DFT results

chalcopyrite CuBSe2(102) slab, top layer Se, then Cu2B2Se2 by r2SCAN => out-of-plane displacement of outer selenium atoms (positive away from the slab centre) 0.30 angstrom
Ca2Ni3O8(100) slab [C2/m], top layer Ca, then 4 O by r2SCAN+U => out-of-plane displacement of outer calcium atoms (positive away from the slab centre) -0.36 angstrom